Computed values

Formula & Symmetry & Case & Method & δ(Ru) relative to metallic Ru [mm/s] & Ru quadrupole coupling constant [mm/s] & Electric field gradient V$_{zz}$ at Ru [×10²¹ V/m²] & EFG asymmetry parameter η at the Ru site \\
\hline
Ru$_2$FeGa & Fm$\bar{3}$m, no. 225 & ruthenium-99 Mössbauer spectra & r2SCAN & -0.39 & 0.05 & 0.68 & 0.00 \\